Calculated properties

DFT (LDA) run on Sr3P2 [P-3m1] finished: unit cell volume = 143.8 Å³, number of atoms in the cell = 5
DFT-r2SCAN run on tetragonal CsO2 finished: unit cell volume = 138.3 Å³, number of formula units Z = 2, volume per atom = 23.06 Å³
r²SCAN+rVV10 run on Co2H3Mn2O8 [P1, no. 1] finished: unit cell volume = 115.4 Å³, number of atoms in the cell = 15
DFT-r2SCAN run on rhodium vanadium oxide RhVO4 [Pnc2, no. 30] finished: unit cell volume (12 atoms) = 120.5 Å³
DFT (LDA) run on AlBP2 [P-3m1, no. 164] finished: unit cell volume (Z = 2) = 114.8 Å³
DFT-r2SCAN run on KLiF2 [P4/nmm] finished: unit cell volume (8 atoms) = 105.0 Å³
PET-OMat-S (machine-learned potential) run on Ru-Co-Al compound Ru3Co2Al5 [P2/m, no. 10] finished: unit cell volume (10 atoms) = 128.6 Å³
DFT-r2SCAN run on marrite (AgAsPbS3) finished: unit cell volume (Z = 4) = 568.1 Å³
DFT-PBEsol run on CLu4S2 [Cmmm, no. 65] finished: unit cell volume (Z = 2) = 279.0 Å³
DFT-HSE06 run on lutetium carbide Lu4C3 [I-43d, no. 220] finished: unit cell volume = 446.3 Å³, number of formula units Z = 4
PET-MAD-S 1.6+D3(BJ) (machine-learned potential) run on gallium selenide GaSe2 [P-1, no. 2] finished: unit cell volume (Z = 2) = 154.5 Å³, volume per atom = 25.75 Å³
DFT-PBEsol run on W-Ti compound WTi8 [I4/mmm, no. 139] finished: unit cell volume = 295.5 Å³, number of formula units Z = 2
DFT-r2SCAN run on Li2AuZn [F-43m] finished: unit cell volume = 233.8 Å³, number of formula units Z = 4, volume per atom = 14.61 Å³
DFT-r2SCAN run on CCr3Ge [Cmcm, no. 63] finished: unit cell volume = 236.0 Å³, number of formula units Z = 4
r²SCAN+rVV10 run on Y3AlTe [C2/m] finished: unit cell volume = 574.8 Å³, number of formula units Z = 4
PET-OMat-S (machine-learned potential) run on defect chalcopyrite HgGa2S4 [I-4] finished: unit cell volume (14 atoms) = 331.9 Å³, volume per atom = 23.71 Å³
SevenNet-l3i5 (machine-learned potential) run on Au-Ag-Cd-Pb compound AuAgCd2Pb2 [F222, no. 22] (remark: doubtful: it relaxed to a cell whose proportions differ from the given one's by over 8%) finished: unit cell volume = 599.2 Å³, number of atoms in the cell = 24
PET-OMat-S (machine-learned potential) run on VIr3 [I4/mmm] finished: unit cell volume = 113.1 Å³, number of atoms in the cell = 8, volume per atom = 14.14 Å³
MACE-MPA-0 (machine-learned potential) run on AsIn2P [P-4m2, no. 115] finished: unit cell volume = 112.3 Å³, number of formula units Z = 1, volume per atom = 28.09 Å³
SevenNet-0 (machine-learned potential) run on CaCuOSe [P4/nmm, no. 129] finished: unit cell volume = 163.0 Å³, number of formula units Z = 2
DFT-r2SCAN run on Mg2N8Si5 [Cc, no. 9] finished: unit cell volume (60 atoms) = 673.2 Å³
vdW-DF-cx run on hafnium tungsten silicide HfWSi [Pnma, no. 62] finished: unit cell volume (Z = 4) = 195.5 Å³
PET-OMAD-S+D3(BJ) (machine-learned potential) run on β-InSe finished: unit cell volume (Z = 4) = 220.0 Å³, volume per atom = 27.50 Å³
PBE+U run on potassium manganese oxide K3Mn6O13 [C2/m, no. 12] finished: unit cell volume (Z = 2) = 528.9 Å³